crystal, symmetry, system, theory, remark, highest zone-center phonon frequency [cm-1]
MgSnO2, I4mm, +0.5% biaxial strain in the (100) plane, LDA, without LO-TO splitting, 593
CdHg₇S₅Se₃, No. 156, -, SevenNet-0 (machine-learned potential), without LO-TO splitting, 258
Zr5Ru, Cmmm, -, HSE06, without LO-TO splitting, 204
Br₆CaRbSc, No. 163, -, r²SCAN+rVV10, has imaginary modes; without LO-TO splitting, 293
Al₂As₅Ga₄Sb, No. 156, -, PET-MAD-S 1.6 (machine-learned potential), without LO-TO splitting, 367
Al₃CuLa₄O₁₂, No. 229, -, r2SCAN, has imaginary modes; without LO-TO splitting, 735
CuPd₃Zn₂, No. 123, -, HSE12s, without LO-TO splitting, 200
Mg₂O₆TeZn, No. 146, -, r2SCAN, without LO-TO splitting, 706